| Compound | Symmetry | Theory | Fröhlich coupling constant α for electrons | Polaron binding energy for electrons [meV] | Polaron mass for electrons [m_0] | Fröhlich α (holes) | E_bind of the hole polaron [meV] | Effective mass of the hole polaron [m_0] |
|---|---|---|---|---|---|---|---|---|
| α-PbO2-type MgH₂ | - | r2SCAN meta-GGA | 1.27 | 176 | 0.68 | 1.90 | 266 | 1.7 |
| Ca₄BiAsO | I4mm | r2SCAN meta-GGA | 0.904 | 28 | 0.33 | 1.11 | 35 | 0.53 |